First-principles data

PBEsol+DMFT predicts that Ta4MoC4 (I4/m) has a largest paramagnetic-state d-shell local moment at long times of 0.085 μB, a largest instantaneous d-shell magnetic moment of 1.737 μB and a quasiparticle mass enhancement 1/Z of 1.047.
PBEsol+DMFT gives Rh3Te2 (R32) a largest paramagnetic-state d-shell local moment at long times of 0.064 μB, a largest instantaneous d-shell magnetic moment of 1.169 μB and a quasiparticle mass enhancement 1/Z of 1.134.
PBEsol+DMFT gives the (100) surface of BaRuIrAs2 (I-4m2) (4.1 Å film) a largest paramagnetic-state d-shell local moment at long times of 0.112 μB, a largest instantaneous d-shell magnetic moment of 1.487 μB and a quasiparticle mass enhancement 1/Z of 1.072.
PBEsol+DMFT gives delafossite PdCoO2 (R-3m) a largest paramagnetic-state d-shell local moment at long times of 0.059 μB, a largest instantaneous d-shell magnetic moment of 1.030 μB and a quasiparticle mass enhancement 1/Z of 1.226.
PBEsol+DMFT gives Ba3Hf2VO9 (P-3m1) a largest paramagnetic-state d-shell local moment at long times of 0.982 μB and a largest instantaneous d-shell magnetic moment of 1.529 μB.
PBEsol+DMFT predicts that MgCoIrSn (F-43m) has a largest paramagnetic-state d-shell local moment at long times of 0.513 μB, a largest instantaneous d-shell magnetic moment of 1.423 μB and a quasiparticle mass enhancement 1/Z of 1.946.
PBEsol+DMFT predicts that PdAuCuSn (P-1) has a largest paramagnetic-state d-shell local moment at long times of 0.014 μB, a largest instantaneous d-shell magnetic moment of 0.653 μB and a quasiparticle mass enhancement 1/Z of 1.008.
PBEsol+DMFT predicts that ZrTiS2Se2 (P3m1) has a largest paramagnetic-state d-shell local moment at long times of 0.056 μB and a largest instantaneous d-shell magnetic moment of 1.437 μB.
PBEsol+DMFT gives HgMnSeTe (P3m1) a largest paramagnetic-state d-shell local moment at long times of 4.538 μB and a largest instantaneous d-shell magnetic moment of 4.577 μB.
PBEsol+DMFT predicts that ScNi4Au (F-43m) has a largest paramagnetic-state d-shell local moment at long times of 0.174 μB and a largest instantaneous d-shell magnetic moment of 1.012 μB.
PBEsol+DMFT gives MgTiIrGa (F-43m) (uniaxial [111] strain of -1%) a largest paramagnetic-state d-shell local moment at long times of 0.000 μB and a largest instantaneous d-shell magnetic moment of 1.628 μB.
PBEsol+DMFT gives Ta6FeP2 (P-62m) a largest paramagnetic-state d-shell local moment at long times of 0.169 μB, a largest instantaneous d-shell magnetic moment of 1.723 μB and a quasiparticle mass enhancement 1/Z of 1.058.